Crystal & Space group & Theory & Result \\
\hline
orthorhombic Sn2SbS2I3 & Cmc2_1 & HSE06+D3 & unit cell volume 954.9 Å³; number of atoms in the cell 32 \\
wurtzite InSb & P6_3mc & PW91 & unit cell volume (Z = 2) 146.6 Å³ \\